Computed values

Calculations on Fe3GaSi2 (iron gallium silicide) (P4/mmm) with r2SCAN meta-GGA yield a volume of the conventional unit cell of 63.66 Å³ and a number of formula units Z of 1. Calculations on SrMn2Si2 (strontium manganese silicide) (Fmmm) with HSE06 hybrid DFT yield a volume of the conventional unit cell of 407.0 Å³, a number of atoms in the cell of 20 and a volume per atom of 20.35 Å³. Calculations on YGa5N6 (yttrium gallium nitride) (Cm) with MACE-MPA-0 (machine-learned potential) yield a volume of the conventional unit cell (Z = 2) of 301.5 Å³. With GGA-PBEsol, we obtain for Al3Zn2LiNi3Sc3 (Imm2) a volume of the conventional unit cell of 344.1 Å³, a number of atoms in the cell of 24 and a volume per atom of 14.34 Å³. With GGA-PBE, we obtain for SiGe3O8 (C2) a volume of the conventional unit cell (24 atoms) of 373.5 Å³. With SevenNet-l3i5 (machine-learned potential), we obtain for Ba2BiPbO6 (barium bismuth lead oxide) (C2/m) a volume of the conventional unit cell of 337.6 Å³, a number of atoms in the cell of 20 and a volume per atom of 16.88 Å³. With GGA-PBEsol, we obtain for Li2H4O2BrCl (P21/m) a volume of the conventional unit cell of 229.9 Å³, a number of formula units Z of 2 and a volume per atom of 11.49 Å³. Calculations on intermetallic Ti4Mo3Rh (Pmmm) with r²SCAN+rVV10 yield a volume of the conventional unit cell (8 atoms) of 122.0 Å³ and a volume per atom of 15.25 Å³. Calculations on zinc-blende GaP (F-43m) with PET-MAD-S 1.6+D3(BJ) (machine-learned potential) yield a volume of the conventional unit cell (8 atoms) of 159.4 Å³ and a volume per atom of 19.92 Å³. Calculations on K2NaInP2 (potassium sodium indium phosphide) (Ibam) with vdW-DF3-opt2 yield a volume of the conventional unit cell of 643.4 Å³ and a number of formula units Z of 4. With PET-OMAD-S (machine-learned potential), we obtain for MgZnTe2 (P3m1) a volume of the conventional unit cell of 122.4 Å³, a number of formula units Z of 1 and a volume per atom of 30.61 Å³. Calculations on intermetallic Ba2SrMg2Bi4 (C2/m) with GGA-PBEsol yield a volume of the conventional unit cell (18 atoms) of 619.2 Å³. With SCAN+rVV10, we obtain for TeO2 (P42/mbc) a volume of the conventional unit cell (24 atoms) of 380.8 Å³. Calculations on hexagonal CdS with GGA-PBEsol yield a volume of the conventional unit cell (4 atoms) of 99.27 Å³. Calculations on SrCd2Cl6 (strontium cadmium chloride) (Pbcn) with r²SCAN+rVV10 yield a volume of the conventional unit cell (Z = 4) of 915.8 Å³. With rev-vdW-DF2, we obtain for GeSi2C2Sn (P3m1) a volume of the conventional unit cell of 93.17 Å³, a number of atoms in the cell of 6 and a volume per atom of 15.53 Å³. Calculations on BaCu2O2 (barium copper oxide) (I41/amd) with GGA-PBEsol yield a volume of the conventional unit cell (20 atoms) of 321.7 Å³. Calculations on intermetallic Ba3Cd4Au4 (Immm) with GGA-PBEsol yield a volume of the conventional unit cell (22 atoms) of 576.3 Å³ and a volume per atom of 26.20 Å³. With BEEF-vdW, we obtain for D022 NbAl3 (I4/mmm) a volume of the conventional unit cell of 127.8 Å³ and a number of formula units Z of 2. Calculations on Ni3PdAg (C2/c) with EAM (force field) yield a volume of the conventional unit cell of 267.3 Å³ and a number of formula units Z of 4. Calculations on BaRb4Ge3O9 (C2) with r2SCAN meta-GGA yield a volume of the conventional unit cell of 1254 Å³, a number of atoms in the cell of 68 and a volume per atom of 18.44 Å³. Calculations on MoTaS2Se2 (P3m1) with PBE+D3(BJ) yield a volume of the conventional unit cell of 115.4 Å³, a number of formula units Z of 1 and a volume per atom of 19.24 Å³. Calculations on intermetallic CaMgLaAg (P4mm) with PET-OMat-S (machine-learned potential) yield a volume of the conventional unit cell of 116.2 Å³ and a number of atoms in the cell of 4. With MACE-MPA-0 (machine-learned potential), we obtain for intermetallic Sc2PtCu2 (I4/mmm) a volume of the conventional unit cell of 164.4 Å³ and a number of formula units Z of 2. With GGA-PBEsol, we obtain for anatase-type SnO2 a volume of the conventional unit cell of 165.1 Å³ and a number of atoms in the cell of 12. With SevenNet-l3i5 (machine-learned potential), we obtain for intermetallic TiRu2Cu (P4/mmm) a volume of the conventional unit cell (Z = 1) of 56.24 Å³. Calculations on intermetallic SrHg2InBi (C2/m) with GGA-PBEsol yield a volume of the conventional unit cell (Z = 4) of 564.0 Å³. With LAK, we obtain for hcp Mo a volume of the conventional unit cell (2 atoms) of 33.51 Å³. Calculations on ilmenite-type ZnSiO3 (R-3) with SevenNet-l3i5 (machine-learned potential) yield a volume of the conventional unit cell (hexagonal axes) of 279.8 Å³ and a number of atoms in the cell of 30. Calculations on InAlN2 (indium aluminum nitride) (Cm) with RPBE yield a volume of the conventional unit cell of 214.7 Å³, a number of formula units Z of 4 and a volume per atom of 13.42 Å³. With r²SCAN+D3(BJ), we obtain for TiNaKRbOF5 (Imm2) a volume of the conventional unit cell (20 atoms) of 290.0 Å³ and a volume per atom of 14.50 Å³. With GGA-PBEsol, we obtain for CuMnSb (copper manganese antimonide) (P4/nmm) a volume of the conventional unit cell (Z = 2) of 99.03 Å³.